Computed values

derived from r2SCAN and from harmonic phonons (PBEsol) gives Li₄TcO₅ (I4/m, #87) a harmonic volumetric lattice heat capacity CV/V at 298 K (PBEsol) of 3.65 MJ/(m³·K).